Computed values

TlCaLaBr6 in P-31c, No. 163 by r2SCAN+rVV10 => Br 4p electron count per atom (filled states) 5.5, barycentre of the filled part of the Br 4p band referenced to the valence band edge Ev -1.69 eV
W3Te2Se4 in P-6m2, No. 187 by r2SCAN+rVV10 shifted to the HSE06 gap => refractive index extrapolated to infinite wavelength 3.56, ion-clamped dielectric constant 12.7, refractive index at 589 nm 4.11, birefringence Δn at long wavelengths 0.751, refractive-index anisotropy at 589 nm 0.988, direct optical absorption onset E_onset at 1 μm⁻¹ 1.64 eV
AgGa5Se4S4 in P-42m by r2SCAN with spin–orbit coupling (remark: The undoped crystal's own electrons and holes change the coefficient by 10 μV/K or more up to 10¹⁸ per cm³ at 900 K, and the second set's often at heavier doping and lower temperature too. Those values hang on the gap, and on giving electrons and holes the same relaxation time. r2SCAN usually makes a gap too narrow. HSE06 gives these bands a gap of 1.49 eV) => S_undoped(600 K) with DOS scattering -757 μV/K, S_undoped(900 K) with DOS scattering -498 μV/K
Ti3Ru3Ir2PtSn3 in Imm2, No. 44 by r2SCAN+D3(BJ)-ATM => ΔHf -0.64 eV/atom
K2ScSi4O10F in I4/m by HSE06 => theoretical energy band gap 6.56 eV
Sc5MgIr4 in P4/mmm, No. 123 by r2SCAN => DOS(EF) 0.37 per eV per atom
Ta4Cr3Fe in Pmmm by r2SCAN => Fe spin moment magnitude (with SOC) 0.82 μ_B, total spin magnetic moment with spin-orbit coupling 1.49 μB per formula unit
Sn2Se3 in P-3m1, No. 164 by the Boltzmann equation for a metal (on r2SCAN's electron-phonon coupling, with PBEsol's spin-orbit correction) => conduction-electron mean free path at 300 K calculated with r2SCAN plus any correction for spin-orbit interaction 3.8 nm, resistivity due to phonon scattering at 300 K, calculated with the r2SCAN functional and any correction for spin-orbit interaction 125.86 μΩ·cm, electrical resistivity of a square nanowire 8 nm wide at 300 K (r2SCAN, with any SOC correction) 141.2 μΩ·cm, electron mean free time in the Drude model at 300 K 6.02 fs, r2SCAN electrical resistivity anisotropy ratio (max/min, including any SOC correction) 1.77, phonon-limited resistivity at 300 K along the most conductive direction (r2SCAN, with any spin-orbit correction) 107.65 μΩ·cm
Pt3AgB in R-3m, No. 166 by r2SCAN => density of states at the Fermi level with spin-orbit coupling 0.39 per eV per atom
Ti4In2CN in P-3m1, No. 164 by r2SCAN => DOS(EF) 0.42 per eV per atom
OsSbSe in P21/c, No. 14, Os vacancy (VOs) by r2SCAN with HSE06 band edges (remark: further charges may be stable) => number of unpaired electrons (q = 0) 0.00, number of unpaired electrons (q = -1) 1, number of unpaired electrons (q = -2) 0.00, number of unpaired electrons (q = -3) 1
AgAlO2 in P63/mmc by r2SCAN with spin–orbit coupling => energy separation of the spin-split valence bands 0.00 meV, VB spin-splitting coefficient α 0.00 eV Å, spin-splitting energy ΔE (CB) 0.00 meV, spin-splitting coefficient αCB 0.00 eV Å